Simulation summary

r2SCAN predicts that orthorhombic Sr$_3$ZnIn intermetallic (space group Cmcm) has a plasma energy ħω_p of 2.4 eV, a root mean square electron velocity on the Fermi surface of 0.36 ×10⁶ m/s, a Fermi-level density of states g(E$_F$) summed over spin of 0.63 per eV per atom, an electron-phonon coupling strength of 0.33, a transport electron-phonon coupling constant of 0.37 and a phonon energy at which the cumulative transport electron-phonon coupling reaches half its total of 6.9 meV.